DFT results

With r2SCAN, we obtain for Ti3VSn2N2 (P3m1) a magnetic moment of 0.00 μB per atom.